- RbO4Cl in No. 121, keeping the KO4Cl lattice: DFT (LDA) calculated energy band gap 5.95 eV
- Na3Ag2Sn4 in No. 12: DFT (r2SCAN) ΔEf -0.20 eV per atom
- Tl3HoSc2Se6 in C2/m: r²SCAN+rVV10 (remark: 4f levels left out) distance to the convex hull 4 meV atom⁻¹, density 7.01 g/cm^3, E_form (SOC) -1.471 eV per atom
- ordered Ta0.5Nb0.5B2 in No. 191, 2:2 superlattice: PET-OMAD-S (machine-learned potential) volume 9.1 Å³/atom